Simulation summary

| Crystal | Symmetry | Theory | Remark | Mixing energy relative to SbPS and BiPS in the P1 structure [meV/atom] |
|---|---|---|---|---|
| BiSb₃P₄S₄ | P1 | r2SCAN+D3(BJ) | doubtful: the reference from which the result counts may be unsound | 0.220 |